Simulation summary

r2SCAN meta-GGA run on δ-Ni2Al3 (space group P-3m1) finished: root mean square Fermi velocity = 7.95 10⁵ m/s, plasma frequency along the a axis = 5.75 eV, b-axis plasma frequency = 5.75 eV, plasma frequency along the c axis = 4.46 eV
r2SCAN meta-GGA run on dihafnium selenide (space group P63/mmc) finished: root mean square Fermi velocity = 3.31 10⁵ m/s, plasma frequency along the a axis = 2.50 eV, b-axis plasma frequency = 2.50 eV, plasma frequency along the c axis = 1.62 eV
r2SCAN meta-GGA run on AgAuZn2 (space group Fm-3m) finished: root mean square Fermi velocity = 14.87 10⁵ m/s, plasma frequency along the a axis = 9.28 eV, b-axis plasma frequency = 9.28 eV, plasma frequency along the c axis = 9.28 eV